[r²SCAN] AgCu4Sc5 [P4/mmm, No. 123]: plasma frequency = 4.98 eV, rms Fermi velocity = 5.11 ×10⁵ m/s, resistivity times mean free path = 10.6 ×10⁻¹⁶ Ω m², lowest plasma frequency = 4.62 eV, highest plasma frequency = 5.14 eV, resistivity times mean free path along best axis = 9.63 ×10⁻¹⁶ Ω m²
[rVV10] HgPSb [Cm, No. 8], under uniaxial strain of +1.6% in the [010] direction: lowest optical phonon at the zone centre (negative if imaginary) = 27.36 cm⁻¹